Calculated properties

formula; symmetry; theory; result
In₂CS; No. 115; PET-OMAD-S+D3(BJ) (machine-learned potential); "cell volume V (Z = 1) 80.09 Å³; volume per atom 20.02 Å³"
Bi₂Sb₄SeTe₈; No. 156; PET-OMat-S+D3(BJ) (machine-learned potential); "volume of the unit cell 478.4 Å³; number of formula units Z 1"
ZnSe (zinc selenide); No. 160; r2SCAN+D4; unit cell volume (hexagonal axes, Z = 15) 674.8 Å³
ordered W₀.₂₅Mo₀.₇₅Te₂; No. 187; rev-vdW-DF2; "cell volume (12 atoms) 304.6 Å³; volume per atom 25.38 Å³"
intermetallic Pd₄AgAu₃; No. 166; DFT (r2SCAN); "unit cell volume (hexagonal axes, 24 atoms) 387.2 Å³; volume per atom 16.13 Å³"
PdIn₂F₆ (palladium indium fluoride); No. 225; DFT (r2SCAN); cell volume V (36 atoms) 622.1 Å³
intermetallic HfTi₄Zn; No. 123; DFT (r2SCAN); cell volume (Z = 1) 105.3 Å³
YMnGaO5; Pbam; r2SCAN+U; volume of the conventional unit cell (32 atoms) 349.1 Å³
monoclinic YLiO₂; No. 14; hybrid DFT (HSE06); "cell volume 206.4 Å³; number of atoms in the cell 16"
SrPd₃O₆ (strontium palladium oxide); No. 65; r2SCAN+rVV10; volume of the conventional unit cell (Z = 2) 240.2 Å³
Hf₃NbN (hafnium niobium nitride); No. 221; PET-OMat-S (machine-learned potential); unit cell volume (Z = 1) 88.23 Å³
Cd₂GaNbO₆ (cadmium gallium niobium oxide); No. 123; DFT (PBE); unit cell volume (10 atoms) 123.2 Å³
YIn₂Sc₃O₆ (yttrium indium scandium oxide); No. 12; DFT (PBEsol); "unit cell volume 374.2 Å³; number of formula units Z 2"
intermetallic Nb₂Ru₃Al; No. 65; optB88-vdW; unit-cell volume (Z = 2) 183.0 Å³
Ni₄CuSn₂Sb (nickel copper tin antimonide); No. 139; r2SCAN+rVV10; "unit-cell volume (Z = 2) 259.7 Å³; volume per atom 16.23 Å³"
WCdZnCaO₆; No. 146; MACE-MPA-0 (machine-learned potential); "unit cell volume (hexagonal axes, 30 atoms) 396.6 Å³; volume per atom 13.22 Å³"